First-principles data

At the MACE-MPA-0 (machine-learned potential) level, monoclinic KRbSn₂S₂O (C2/m) (remark: doubtful: it relaxed to a cell whose proportions differ from the given one's by over 8%) shows a volume of the conventional unit cell (14 atoms) of 458.5 Å³.

According to vdW-DF3-opt2, tetragonal TaNb₂Mo₃ (P4/mmm) has a volume of the conventional unit cell of 99.01 Å³, a number of formula units Z of 1 and a volume per atom of 16.50 Å³.

At the optB88-vdW level, tetragonal titanium orthosilicate (I4̄) (remark: doubtful: it relaxed to a cell whose proportions differ from the given one's by over 8%) shows a volume of the conventional unit cell of 206.3 Å³ and a number of formula units Z of 2.

At the r²SCAN+rVV10 level, YMg3AsP2 (P63mc) shows a volume of the conventional unit cell of 315.8 Å³ and a number of formula units Z of 2.

At the r²SCAN+D3(BJ)-ATM level, tetragonal Y₃Ir₂Pd (P4/mmm) shows a volume of the conventional unit cell of 121.3 Å³ and a number of atoms in the cell of 6.

According to DFT (r2SCAN), rhombohedral Ba₃BiO₆ (R3̄) has a volume of the conventional unit cell (hexagonal axes) of 554.7 Å³ and a number of formula units Z of 3.

According to PET-OMAD-S (machine-learned potential), Mg3CdZnS3Se2 (Cm) has a volume of the conventional unit cell of 471.1 Å³, a number of formula units Z of 2 and a volume per atom of 23.55 Å³.

According to DFT (r2SCAN), monoclinic Sr₂ZnAsN (P2₁/m) has a volume of the conventional unit cell (Z = 2) of 226.2 Å³ and a volume per atom of 22.62 Å³.

According to DFT (r2SCAN), tetragonal AgAu₅Zn (P4/mmm) has a volume of the conventional unit cell of 124.7 Å³ and a number of formula units Z of 1.

At the DFT (r2SCAN) level, trigonal SrMg₂P₂ (P3̄m1) shows a volume of the conventional unit cell (Z = 1) of 116.1 Å³ and a volume per atom of 23.22 Å³.

According to hybrid DFT (HSE06), orthorhombic SrB₅C₂N₂H₃ (Cmc2₁) has a volume of the conventional unit cell (52 atoms) of 489.8 Å³ and a volume per atom of 9.420 Å³.

According to r²SCAN+rVV10, monoclinic WRe₃STe₇ (Pm) has a volume of the conventional unit cell (Z = 1) of 298.8 Å³ and a volume per atom of 24.90 Å³.

According to r²SCAN+rVV10, orthorhombic Pr₃CuSi₃ (Imm2) has a volume of the conventional unit cell (14 atoms) of 320.5 Å³ and a volume per atom of 22.89 Å³.

According to DFT (r2SCAN), tetragonal MgSn₈ (I4/mmm) has a volume of the conventional unit cell (18 atoms) of 476.1 Å³ and a volume per atom of 26.45 Å³.

According to r²SCAN+SOC, monoclinic Li₂ZnSiS₂Se₂ (C2) has a volume of the conventional unit cell (16 atoms) of 330.5 Å³ and a volume per atom of 20.66 Å³.

According to AM05, TiTa2Al4 (I4/mmm) has a volume of the conventional unit cell (Z = 2) of 235.0 Å³.

At the optB86b-vdW level, Ag2NO3 (I-42m) shows a volume of the conventional unit cell of 364.6 Å³ and a number of atoms in the cell of 24.

According to DFT (PBEsol), Re3Bi2S3 (P-62m) has a volume of the conventional unit cell (8 atoms) of 153.3 Å³.

According to DFT (LDA), tetragonal Y₂SbP (P4/mmm) has a volume of the conventional unit cell of 99.00 Å³ and a number of formula units Z of 1.

At the DFT (r2SCAN) level, Ge3Pb3C4 (R3m) shows a volume of the conventional unit cell (hexagonal axes, Z = 3) of 541.0 Å³.

According to DFT (r2SCAN), orthorhombic Y₈Si₁₁ (Imm2) has a volume of the conventional unit cell (38 atoms) of 779.8 Å³ and a volume per atom of 20.52 Å³.

According to SCAN, C15 HfW₂ (Fd3̄m) has a volume of the conventional unit cell (Z = 8) of 426.6 Å³.

At the SevenNet-l3i5 (machine-learned potential) level, cubic Nb₃Te (Pm3̄n) shows a volume of the conventional unit cell of 149.2 Å³ and a number of atoms in the cell of 8.

At the vdW-DF-C09 level, rhombohedral Ge₃N₂ (R3m) shows a volume of the conventional unit cell (hexagonal axes) of 205.6 Å³ and a number of atoms in the cell of 15.